{"formula": "Ca1 F7 Ni1 Y1", "sg": "#62", "xc": "r2SCAN+U", "remark": "the magnetic order is undecided", "net magnetization [μ_B/atom]": 0.00}
{"formula": "69.3ZnO-30.7In2O3 glass (mol%)", "xc": "r2SCAN+rVV10", "remark": "a learned potential made the glass; this method failed its lab check; its conductivities tend to be low", "thermal conductivity (Allen-Feldman, 300 K) [W/m-K]": 0.783, "thermal diffusivity (300 K) [mm²/s]": 0.299}
{"formula": "F-43m BP(110) on F-43m GaN(110)", "xc": "r2SCAN+rVV10", "interface separation work (W_sep) [J/m2]": 4.13, "smallest atom-to-atom distance between the two slabs [Å]": 1.58, "interface dipole [eV]": 1.38}
{"formula": "Fe1 Rh1 Si1", "sg": "#129", "xc": "r2SCAN", "average Fe Bader charge [e]": 0.26, "average Rh Bader charge [e]": -0.64, "average Si Bader charge [e]": 0.37}
{"formula": "Cu1 Pd5 Zn2", "sg": "#139", "xc": "HSE06", "volume per atom [Å³ per atom]": 14.3}
{"formula": "Be1 Ni3 Ta2", "sg": "#194", "xc": "r2SCAN", "bulk modulus B0 [GPa]": 225}
{"formula": "Cu3FeCmTi3O12", "sg": "R-3", "xc": "r2SCAN+U", "Cu spin moment magnitude (with SOC) [μ_B]": 0.68, "Fe spin moment magnitude (with SOC) [μ_B]": 4.00, "size of the spin moment μS per curium atom with spin-orbit interaction included [μ_B]": 6.43, "total spin magnetization with SOC [μB per formula unit]": 8.83}
{"formula": "Y3BiO6", "sg": "R-3", "xc": "r2SCAN", "average atomic basin volume of yttrium from Bader analysis [Å^3]": 13.3, "average atomic basin volume of bismuth from Bader analysis [Å^3]": 18.0, "average atomic basin volume of oxygen from Bader analysis [Å^3]": 16.3}
{"formula": "Al3 La2 Pt4 Si1", "sg": "#115", "xc": "r2SCAN", "5d-projected local density of states at the Fermi level per eV per lanthanum atom": 0.72, "4f-projected local density of states at the Fermi level per eV per lanthanum atom": 0.074, "5d-projected local density of states at the Fermi level per eV per platinum atom": 0.31, "3p-projected local density of states at the Fermi level per eV per aluminum atom": 0.53, "3p-projected local density of states at the Fermi level per eV per silicon atom": 0.23}
{"formula": "O7 P2 V1", "sg": "#14", "xc": "r2SCAN+U shifted to the HSE06 gap", "static refractive index n(0)": 1.83, "high-frequency dielectric constant": 3.34, "index of refraction at 589 nm": 1.90, "birefringence in the long-wavelength limit": 0.105, "Δn(589 nm)": 0.129, "direct-transition absorption onset at α = 1 × 10⁴ cm⁻¹ [eV]": 2.84}
{"formula": "Ba1 Mg2 Zn3", "sg": "#63", "xc": "r2SCAN", "computed energy gap [eV]": 0.00}
{"formula": "PbSb2O6-type CaSb2O6", "sg": "#162", "case": "iron-on-antimony substitution", "xc": "r2SCAN with HSE06 band edges", "remark": "further charges may be stable", "emission linewidth at 300 K for hole capture by the -1 charge state [eV]": 0.54}
{"formula": "Cu1 F1 O4 P1 Sr1", "sg": "#19", "xc": "r2SCAN+U", "remark": "the magnetic order is undecided", "largest atomic magnetic moment [μ_B]": 0.75, "net magnetization [T]": 0.12, "ferromagnetic stabilization energy relative to the lowest competing magnetic order [meV per magnetic atom]": 0.0}
{"formula": "tetragonal SnO2(110) grown on tetragonal TeO2(101)", "xc": "r2SCAN+rVV10", "interface separation energy [J/m2]": 0.786, "shortest nearest-neighbour distance across the interface [Å]": 2.05, "interface dipole [eV]": 0.912}
{"formula": "Hg1 S1 Se2 Zn2", "sg": "#6", "case": "aluminum-on-zinc substitution (site 2 of 4), 1 in 8", "xc": "TPSS", "computed largest energy gap near the Fermi level [eV]": 0.310, "computed energy separation between the highest filled and lowest empty states [eV]": 0.000}
{"formula": "Co1 Hf4 Si1", "sg": "#124", "xc": "r2SCAN", "average atomic basin volume of hafnium from Bader analysis [Å^3]": 17.5, "average atomic basin volume of cobalt from Bader analysis [Å^3]": 18.3, "average atomic basin volume of silicon from Bader analysis [Å^3]": 21.1}
{"formula": "pyrite-type PtP2", "sg": "Pa-3", "case": "Se on P's site", "xc": "r2SCAN with HSE06 band edges", "remark": "further charges may be stable", "unpaired electron number in the q = +1 state": 0.00, "unpaired electron number in the q = 0 state": 1}
{"formula": "F3 Ge1", "sg": "#148", "xc": "HSE06", "high-frequency dielectric constant": 2.50, "refractive index": 1.58, "n_max − n_min": 0.025, "reflectivity below the band gap": 0.051, "electronic polarizability [Å³ per formula unit]": 4.33}
{"formula": "BaHo2O4", "sg": "Pnma", "xc": "r2SCAN", "remark": "4f levels left out", "E above hull [meV per atom]": 0.0, "mass density [g cm⁻³]": 8.23}
{"formula": "Ca1 Mg2 Mn1 S4", "sg": "#139", "xc": "r2SCAN", "Néel point [K]": 93, "T_MFA [K]": 207, "paramagnetic Curie–Weiss temperature [K]": -223}
{"formula": "Cu2Cd0.25Mn0.75SiSe4", "sg": "#31", "case": "random solid solution", "xc": "r2SCAN", "mean Cd–Se NN distance [Å]": 2.65, "mean Mn–Se NN distance [Å]": 2.55}
{"formula": "Zr3Co8Cu", "sg": "R3m", "xc": "r2SCAN", "remark": "metallic, and in good metals electrons carry most of the heat", "bulk-to-shear modulus ratio": 4.29, "P-wave velocity VP [km s⁻¹]": 5.06, "shear wave velocity [km s⁻¹]": 2.13, "average sound velocity [km s⁻¹]": 2.41, "ΘD [K]": 303, "minimum lattice thermal conductivity [W/m-K]": 0.92}
{"formula": "Ca1 O8 V3", "sg": "#12", "xc": "r2SCAN+U", "electron effective mass along b [m_0]": 1.0, "electron effective mass me* along the a direction [m_0]": 1.6, "electron effective mass me* along the c direction [m_0]": 17}
{"formula": "BaGa2Ge2", "sg": "Cmcm", "xc": "r2SCAN", "mean ε2 over 800–2500 nm (interband only, no Drude term)": 14}